| formula | symmetry | case | method | result |
|---|---|---|---|---|
| HfZrCdC | Amm2 | +1.12% shear strain between [100] and [010] | vdW-DF-cx | density of states within about 0.2 eV of the Fermi level 0.371 states/eV per atom |
| CaAlF6 | Fm-3m | +1.5% uniaxial strain along [111], other dimensions held | HSE06 | density of states within about 0.2 eV of the Fermi level 1.246 states/eV per atom; energy relative to the unstrained cell 0.889 meV/atom; uniaxial stress, positive in tension 1.018 GPa |
| NbTiSi2 | Amm2 | - | rev-vdW-DF2 | density of states within about 0.2 eV of the Fermi level 0.623 states/eV per atom; mean Fermi velocity 3.695 10⁵ m/s |
| Fe6TlGe | P4/mmm | - | PBEsol | density of states within about 0.2 eV of the Fermi level 0.572 states/eV per atom; spin polarisation near the Fermi level -60.06 %; largest spin moment on one atom 2.457 μB |
| Mo3Si2 | P4/mbm | - | HSE06 | density of states within about 0.2 eV of the Fermi level 0.477 states/eV per atom; shear modulus (Hill average) 100.2 GPa; Young's modulus (Hill average) 265.6 GPa; elastic constant C11 352.6 GPa; elastic constant C12 242.8 GPa; elastic constant C13 189.6 GPa |
| RbF2 | I4/mmm | +2% uniaxial strain along [100] | LDA (VWN) | density of states within about 0.2 eV of the Fermi level 1.354 states/eV per atom; mean Fermi velocity 1.296 10⁵ m/s |
| TaSe2 | R3m | at 6 GPa | HSE06+D3(BJ) | density of states within about 0.2 eV of the Fermi level 0.579 states/eV per atom; mean Fermi velocity 3.889 10⁵ m/s |
| Mg3Sc2 | R-3m | - | PBEsol | density of states within about 0.2 eV of the Fermi level 1.082 states/eV per atom; shear modulus (Hill average) 16.86 GPa; Young's modulus (Hill average) 44.70 GPa; elastic constant C11 77.76 GPa; elastic constant C12 33.08 GPa; elastic constant C13 14.53 GPa |
| MgNbCu4 | F-43m | - | SCAN | density of states within about 0.2 eV of the Fermi level 0.690 states/eV per atom |
| BaNiIrSi2 | I-4m2 | - | SCAN+rVV10 | density of states within about 0.2 eV of the Fermi level 0.474 states/eV per atom |
| NiB4 | R-3m | -1% biaxial strain in the (0001) plane | SG4 | density of states within about 0.2 eV of the Fermi level 0.166 states/eV per atom; energy relative to the unstrained cell 1.917 meV/atom; mean in-plane stress, positive in tension -4.170 GPa |